Simulation summary

Crystal; Space group; Theory; Result
tetragonal Sc₅SnSe₄; I4/m; r2SCAN; "unit-cell volume 430.7 Å³; number of atoms in the cell 20"
monoclinic SrMg₃SnN₄; Cm; r2SCAN; "volume of the conventional unit cell 254.1 Å³; number of formula units Z 2"